DFT results

Formula	Space group	Theory	Shear modulus μ [GPa]	Modulus of elasticity [GPa]
Mn₅ZnGa₄	P1̄	r²SCAN	58	145